| crystal | symmetry | system | theory | ΔV/V [%] |
|---|---|---|---|---|
| Al3PSb2 | #119 | at p = 6 GPa | r2SCAN | -7.542 |